formula & symmetry & system & functional & remark & result \\
\hline
AgAlGeS4(010) surface & Pc & - & the study of adsorption in HSE06 (starting from r2SCAN's structures) & - & CO adsorption energy (HSE06) -0.48 eV \\
amorphous ZrSiO4 & - & La on Zr's site, mean over sites & r2SCAN & the same calculation in HSE06 failed its lab check; a learned potential made the glass & acceptor ionization energy (-/0) 0.75 eV \\
MgAl2GeO6 & P21/c & - & r2SCAN & - & ΔHf -2.8 eV atom⁻¹ \\
S in place of Si at the interface of CoSi2(111) on Si(111), type A & - & 1.95×10¹⁴ per cm² & r2SCAN & a nearly equal site gives another shift; the contact is strongly strained; a lone dopant may differ; an idealized interface; this method failed its lab check & energy on the substitutional site in the interior of Si relative to the main interface site 0.18 eV; substitutional dopant energy in the sixth silicon atomic layer from the interface, referenced to the primary interface site 0.16 eV; substitutional impurity energy in the third atomic plane of silicon, referenced to the principal interface site 0.12 eV; energy with respect to the main interfacial site when replacing Si in the first atomic layer of silicon 0.03 eV; relative energy E_rel at the silicon site in the 1st atomic plane of CoSi2 (main interface site taken as zero) 0.00 eV; substitutional impurity energy on the cobalt site in the second atomic plane of CoSi2, referenced to the principal interface site -0.05 eV \\